Calculated properties

According to G0W0@HSE06, VO (space group Pmmn) (start: HSE06) has a bandgap from single-shot GW on top of HSE06 of 3.29 eV, a spin-conserving E_g^dir (G0W0/HSE06) of 3.70 eV, an exchange splitting of the conduction band minimum from G0W0 on top of HSE06 of 0.00 eV and a VBM exchange splitting ΔE_ex (G₀W₀/HSE06) of 0.00 eV.
According to G0W0@HSE06, O3-type NaCrO2 (start: HSE06) has a bandgap from single-shot GW on top of HSE06 of 5.68 eV, a spin-conserving E_g^dir (G0W0/HSE06) of 5.69 eV, an exchange splitting of the conduction band minimum from G0W0 on top of HSE06 of 0.00 eV and a VBM exchange splitting ΔE_ex (G₀W₀/HSE06) of 0.00 eV.
At the G0W0@HSE06 level, ZnVF4 (space group I41md) (start: HSE06) shows a bandgap from single-shot GW on top of HSE06 of 4.72 eV, a spin-conserving E_g^dir (G0W0/HSE06) of 4.77 eV, an exchange splitting of the conduction band minimum from G0W0 on top of HSE06 of 0.00 eV and a VBM exchange splitting ΔE_ex (G₀W₀/HSE06) of 0.00 eV.
At the G0W0@HSE06 level, rubidium chromium sulfide (RbCrS2) (space group R-3m, rhombohedral) (start: HSE06) shows a bandgap from single-shot GW on top of HSE06 of 3.28 eV, a spin-conserving E_g^dir (G0W0/HSE06) of 3.50 eV, an exchange splitting of the conduction band minimum from G0W0 on top of HSE06 of 0.19 eV and a VBM exchange splitting ΔE_ex (G₀W₀/HSE06) of 0.17 eV.